Simulation summary

r2SCAN+rVV10 predicts that tetragonal Bi2HZr2 [P-4m2] has a conventional cell volume of 106.3 Å³ and a number of formula units Z of 1.